RhPdGa (I4mm, No. 107) by GGA-PBEsol -> unit cell volume (Z = 2) 83.42 Å³
TlMnGe<sub>2</sub>Cl<sub>8</sub> (P-1, No. 2) by r2SCAN+U+rVV10 -> unit cell volume 325.0 Å³, number of formula units Z 1
CoRu<sub>3</sub> (Pm-3m, No. 221) by PET-OMat-S (machine-learned potential) -> unit cell volume (4 atoms) 51.95 Å³, volume per atom 12.99 Å³
TiO2(B) (C2/m) by Buckingham (force field) -> unit cell volume (Z = 8) 286.5 Å³
cubic K<sub>3</sub>ScF<sub>6</sub> (Fm-3m, No. 225) by PET-MAD-S 1.6 (machine-learned potential) -> unit cell volume (Z = 4) 712.6 Å³
MgZn<sub>3</sub>SeTe<sub>3</sub> (R3m, No. 160) by GGA-PBEsol -> unit cell volume (hexagonal axes) 661.8 Å³, number of formula units Z 3
Ti<sub>3</sub>Si<sub>2</sub> (P6<sub>3</sub>/mmc, No. 194) by r²SCAN -> unit cell volume (50 atoms) 759.0 Å³
Ba<sub>2</sub>SH<sub>2</sub> (I4/mmm, No. 139) by DFT-LDA -> unit cell volume 210.9 Å³, number of atoms in the cell 10
Mn<sub>4</sub>AlSb<sub>4</sub> (I4/m, No. 87) by r²SCAN -> unit cell volume (Z = 2) 390.2 Å³
CuN<sub>3</sub> (Cmcm, No. 63) by r2SCAN+rVV10 -> unit cell volume (Z = 4) 187.0 Å³
YHfAu<sub>2</sub>Ge<sub>2</sub> (P-3m1, No. 164) by GGA-PBEsol -> unit cell volume (Z = 1) 115.6 Å³
AuCu<sub>7</sub>In<sub>4</sub> (P-3m1, No. 164) by PET-OMat-S (machine-learned potential) -> unit cell volume (Z = 1) 189.6 Å³
LiHgPS<sub>4</sub> (I-4, No. 82) by r2SCAN+rVV10 -> unit cell volume (14 atoms) 296.9 Å³
AlSnGe<sub>2</sub>C<sub>3</sub>N (Pm, No. 6) by r²SCAN -> unit cell volume (8 atoms) 101.3 Å³, volume per atom 12.66 Å³
WRuCu<sub>2</sub> (I-4m2, No. 119) by PET-OMat-S (machine-learned potential) -> unit cell volume (Z = 2) 106.9 Å³, volume per atom 13.36 Å³
AlSc<sub>3</sub>Ru<sub>2</sub> (P4/mmm, No. 123) by AM05 -> unit cell volume 101.9 Å³, number of formula units Z 1